| compound | symmetry | theory | rigidity modulus [GPa] | Young's modulus E [GPa] |
|---|---|---|---|---|
| Pd13Ge2 | P-1 | DFT (r2SCAN) | 33 | 92 |